At the revTPSS level, In1 N4 Sc3 in Imm2, orthorhombic shows a unit cell volume of 222.8 Å³ and a number of formula units Z of 2.
At the HSE level, ZrAl3-type Pd<sub>3</sub>In in I4/mmm, tetragonal shows a unit cell volume (16 atoms) of 256.2 Å³ and a volume per atom of 16.01 Å³.